[BLYP] Ni₃(BO₃)₂ (nickel orthoborate) [Pnnm]: local spin moment on Ni = 1.55 Bohr magnetons